monoclinic zirconium molybdate (201̄) on a rhombohedral bismuth telluride (0001) substrate / r2SCAN+rVV10 / work per unit area to separate the interface into two free surfaces 0.327 J/m² / shortest interatomic distance across the interface 2.97 Å / interface dipole 0.778 eV
tetragonal bismuth oxyselenide (103) on a cubic lead selenide (111) substrate / r2SCAN+rVV10 / work per unit area to separate the interface into two free surfaces 0.36 J/m² / shortest interatomic distance across the interface 2.46 Å
P63/mmc PtSn(10-10) on P63/mmc Ru(10-10) / r2SCAN+rVV10 / work per unit area to separate the interface into two free surfaces 3.46 J/m² / shortest interatomic distance across the interface 2.72 Å / Φ(PtSn) − Φ(Ru) -0.343 eV
Al3Sc(111) on VN(110) (rock salt structure) / r2SCAN+rVV10 (remark: this method failed its lab check) / reversible work per unit area to separate the interface into two free surfaces 2.96 J/m² / work of adhesion (limited to the metal's work of cohesion) 2.96 J/m² / equilibrium wetting angle θeq 13 degrees
titanium nitride (001) bonded to ceria(110) / r2SCAN+rVV10 (remark: this method failed a lab check: a work of adhesion's change between two substrates) / reversible work per unit area to separate the interface into two free surfaces 1.97 J/m² / work of adhesion (limited to the metal's work of cohesion) 1.97 J/m² / equilibrium wetting angle θeq 84 degrees
Pm-3m ScPt(110) on Pm-3m PdCu3(110) / r2SCAN+rVV10 / work per unit area to separate the interface into two free surfaces 3.13 J/m² / shortest interatomic distance across the interface 2.53 Å / Φ(ScPt) − Φ(PdCu₃) -0.666 eV
CuAu(101) bonded to tungsten trioxide (010) / r2SCAN+rVV10 (remark: this method failed a lab check: a work of adhesion's change between two substrates) / reversible work per unit area to separate the interface into two free surfaces 0.65 J/m² / work of adhesion (limited to the metal's work of cohesion) 0.65 J/m² / equilibrium wetting angle θeq 123 degrees
bismuth(0001) bonded to yttrium tantalate (010) / r2SCAN+rVV10 (remark: this method failed a lab check: a work of adhesion's change between two substrates) / reversible work per unit area to separate the interface into two free surfaces 0.35 J/m² / work of adhesion (limited to the metal's work of cohesion) 0.35 J/m² / equilibrium wetting angle θeq 83 degrees
orthorhombic PbBi₂S₄(100) on a cubic strontium fluoride (111) substrate / r2SCAN+rVV10 / work per unit area to separate the interface into two free surfaces 0.374 J/m² / shortest interatomic distance across the interface 2.57 Å / interface dipole 0.442 eV
cubic silver(111) on a rhombohedral PdCoO₂(0001) substrate / r2SCAN+rVV10 / work per unit area to separate the interface into two free surfaces 3.56 J/m² / shortest interatomic distance across the interface 2.79 Å / Φ(Ag) − Φ(PdCoO₂) 0.07 eV
P21/m MoTe2(001) on Pm-3m Po(110) / r2SCAN+rVV10 / work per unit area to separate the interface into two free surfaces 0.36 J/m² / shortest interatomic distance across the interface 3.12 Å / Φ(MoTe₂) − Φ(Po) 0.20 eV
tetragonal dimolybdenum boride (001) on a tetragonal ditantalum boride (001) substrate / r2SCAN+rVV10 / work per unit area to separate the interface into two free surfaces 6.87 J/m² / shortest interatomic distance across the interface 1.93 Å / Φ(Mo₂B) − Φ(Ta₂B) -0.831 eV
monoclinic Bi₂Se₃O₁₀(110) on a cubic rubidium chloride (100) substrate / r2SCAN+rVV10 / work per unit area to separate the interface into two free surfaces 0.25 J/m² / shortest interatomic distance across the interface 2.70 Å / interface dipole 0.71 eV
Fm-3m CaO(100) on Pbam Ca2SnO4(010), fit 2 / r2SCAN+rVV10 / work per unit area to separate the interface into two free surfaces 1.69 J/m² / shortest interatomic distance across the interface 2.14 Å / interface dipole -2.36 eV
orthorhombic nickel germanide (001) on an orthorhombic iron diarsenide (010) substrate / r2SCAN+rVV10 (remark: this method failed a lab check: work of separation) / work per unit area to separate the interface into two free surfaces 2.41 J/m²
sodium(110) bonded to sodium oxide (111) / r2SCAN+rVV10 (remark: this method failed a lab check: a work of adhesion's change between two substrates) / reversible work per unit area to separate the interface into two free surfaces 0.26 J/m² / work of adhesion (limited to the metal's work of cohesion) 0.26 J/m² / equilibrium wetting angle θeq 90 degrees
monoclinic indium niobate (010) on a rhombohedral aluminum fluoride (011̄2) substrate / r2SCAN+rVV10 / work per unit area to separate the interface into two free surfaces 0.91 J/m² / shortest interatomic distance across the interface 2.01 Å / interface dipole -3.00 eV
orthorhombic ScAlN₂(010) [wurtzite (10-10)] on a cubic sodium oxide (111) substrate / r2SCAN+rVV10 / work per unit area to separate the interface into two free surfaces 1.04 J/m² / shortest interatomic distance across the interface 2.13 Å / interface dipole 2.49 eV
hexagonal SrPd₅(101̄0) on an orthorhombic nickel monoboride (110) substrate / r2SCAN+rVV10 / work per unit area to separate the interface into two free surfaces 3.76 J/m² / shortest interatomic distance across the interface 2.18 Å / Φ(SrPd₅) − Φ(NiB) 0.464 eV
cubic nickel monoaluminide (111) on a cubic gallium phosphide (111)B substrate, coincidence cell 3 / r2SCAN+rVV10 (remark: this method failed a lab check: work of separation) / work per unit area to separate the interface into two free surfaces 2.78 J/m²
hexagonal silicon nitride (101̄0) on a rhombohedral SnSb₂Te₄(0001) substrate / r2SCAN+rVV10 / work per unit area to separate the interface into two free surfaces 0.84 J/m² / shortest interatomic distance across the interface 2.03 Å / interface dipole 0.76 eV
cubic aluminum(100) on a monoclinic Ag₂ZnSiO₄(010) substrate / r2SCAN+rVV10 (remark: this method failed a lab check: work of separation) / work per unit area to separate the interface into two free surfaces 2.02 J/m²
rhombohedral KLaO₂(0001) on a hexagonal silicon nitride (0001) substrate / r2SCAN+rVV10 / work per unit area to separate the interface into two free surfaces 1.52 J/m² / shortest interatomic distance across the interface 1.63 Å / interface dipole -5.02 eV
Imma BaAg2(011) on C2/m NiPS3(001) / r2SCAN+rVV10 (remark: this method failed a lab check: work of separation) / work per unit area to separate the interface into two free surfaces 0.845 J/m²